Q: What does PBEsol give for cubic DyMg3 in No. 225 (remark: not the ground state)?
A: The unit cell volume (16 atoms) is 387.5 Å³.

Q: What does PET-MAD-S 1.6 (machine-learned potential) give for tetragonal InAgCs2Cl4F2 in No. 139?
A: The unit cell volume (20 atoms) is 517.7 Å³.

Q: What does PBEsol give for tetragonal Al2AgCuSe4 in No. 82?
A: The unit cell volume (16 atoms) is 362.7 Å³.

Q: What does r²SCAN+rVV10 give for orthorhombic TaI2Cl2 in No. 71?
A: The unit cell volume is 602.6 Å³, the number of atoms in the cell is 20 and the volume per atom is 30.13 Å³.

Task: estimate the PBEsol result for LiCoNiGe in F-43m.
Answer: unit cell volume 171.6 Å³ and number of formula units Z 4

Q: What does PBEsol give for tetragonal AlLaGe in No. 129?
A: The unit cell volume is 133.8 Å³, the number of formula units Z is 2 and the volume per atom is 22.30 Å³.

Q: What does MACE-MPA-0 (machine-learned potential) give for rhombohedral VNbCSi in No. 160?
A: The unit cell volume (hexagonal axes) is 156.8 Å³ and the number of formula units Z is 3.

Q: What does r²SCAN give for rhombohedral Ni4FeSiTe2 in No. 160?
A: The unit cell volume (hexagonal axes, Z = 3) is 408.5 Å³.

Q: What does PBE0 give for mullite-type Fe4Bi2O9?
A: The unit cell volume (30 atoms) is 409.8 Å³.

Task: estimate the SevenNet-l3i5 (machine-learned potential) result for monoclinic MnFeB8 in No. 10.
Answer: unit cell volume 72.64 Å³ and number of formula units Z 1

Task: estimate the PBEsol result for CoCu2Al3 in Fmm2.
Answer: unit cell volume (24 atoms) 320.7 Å³ and volume per atom 13.36 Å³

Task: estimate the r²SCAN result for monoclinic TiBa2O4 in No. 14.
Answer: unit cell volume (28 atoms) 497.8 Å³ and volume per atom 17.78 Å³

Task: estimate the r²SCAN result for cubic PdNi4W in No. 216.
Answer: unit cell volume (24 atoms) 282.7 Å³

Q: What does PET-OMAD-S (machine-learned potential) give for tetragonal In8Se in No. 139?
A: The unit cell volume (18 atoms) is 457.2 Å³.

Task: estimate the r²SCAN result for rhombohedral Zr2CS in No. 160.
Answer: unit cell volume (hexagonal axes, Z = 3) 185.9 Å³ and volume per atom 15.49 Å³

Q: What does r²SCAN give for trigonal Al3Ru6TaTi2 in No. 164?
A: The unit cell volume is 169.1 Å³, the number of atoms in the cell is 12 and the volume per atom is 14.09 Å³.